DFT results

rhombohedral NdSc7Hf8N16 (R-3m), element: Nd by r2SCAN, harmonic, at constant volume → harmonic heat capacity C_V at 298 K (r2SCAN) 621 J/(mol K)
BaGdCl5 (C2/c) by harmonic phonons (r2SCAN+rVV10, with PBEsol's Born charges) → upper-to-lower edge frequency ratio of the lowest phonon band gap (r2SCAN, 1 if no gap) 1, vibrational zero-point energy at the r²SCAN level 27.3 meV/atom, vibrational entropy S_vib at 298 K (r2SCAN) 260.4 J/(mol K), harmonic heat capacity C_V at 298 K (r2SCAN) 166.6 J/(mol K)
LiGaW2O8 (P2/c) by DFT (r2SCAN) → heat capacity at constant volume (50 K) 28 J/(mol K), heat capacity at constant volume (100 K) 83 J/(mol K), heat capacity at constant volume (200 K) 170 J/(mol K), heat capacity at constant volume (298 K) 218 J/(mol K), heat capacity at constant volume (600 K) 272 J/(mol K), heat capacity at constant volume (1000 K) 289 J/(mol K)
alpha-NaFeO2-type SrHfN2 by DFT (r2SCAN) → lowest Γ-point phonon frequency excluding acoustic modes (imaginary reported as negative) 89.88 cm^-1, mean linear thermal expansivity at room temperature 9.657 ppm/°C, basal-plane linear expansion coefficient α_⊥ at room temperature 10.27 ppm/°C, linear thermal expansion coefficient parallel to the c axis at room temperature 8.430 ppm/°C, mode-averaged Grüneisen parameter at room temperature 2.064, heat capacity at constant pressure (300 K) 83.44 J/(mol K)
orthorhombic BaSr2Ga2Si2 (Immm) by DFT (r2SCAN) → energy above the convex hull 5 meV/atom, atomization energy per atom 3.52 eV/atom, DOS(E_F) 0.27 per eV per atom, unenhanced Sommerfeld coefficient γ 4.48 mJ/(mol K²), crystal density 4.27 g/cm^3
trigonal La3Ag2Al (P-3m1) by DFT (r2SCAN) → energy above the convex hull 38 meV/atom, atomization energy per atom 3.82 eV/atom, DOS(E_F) 0.89 per eV per atom, unenhanced Sommerfeld coefficient γ 12.54 mJ/(mol K²), crystal density 6.52 g/cm^3
orthorhombic Au4Sn3Bi (Cmmm) by DFT (r2SCAN) → energy above the convex hull 44 meV/atom, atomization energy per atom 3.28 eV/atom, DOS(E_F) 0.44 per eV per atom, unenhanced Sommerfeld coefficient γ 8.32 mJ/(mol K²), crystal density 11.88 g/cm^3, formation energy with SOC -0.040 eV/atom
tetragonal TaPd7 (I4/mmm) by PBEsol+DMFT → Sommerfeld constant 5.176 mJ/(mol K²)